[r²SCAN] Na2AlGaS4 [I-4]: atomic volume = 23 Å³/atom
[r²SCAN] rhombohedral β-copper thiocyanate, neutral vacant C site, μ_C at the C-rich limit: defect formation enthalpy ΔHf = 1.9 eV
[r²SCAN] monoclinic aluminium vanadate (AlVO4) [#13]: heat of formation = -2.9 eV atom⁻¹
[r²SCAN] tetragonal Y2ZrAlN [#123]: interband part of Im ε(ω) at a photon energy of 0.5 eV = 1.1, interband part of Im ε(ω) at a photon energy of 0.75 eV = 3.5, interband part of Im ε(ω) at a photon energy of 1 eV = 5.4, interband part of Im ε(ω) at a photon energy of 1.25 eV = 12, interband part of Im ε(ω) at a photon energy of 1.5 eV = 18, interband part of Im ε(ω) at a photon energy of 2 eV = 26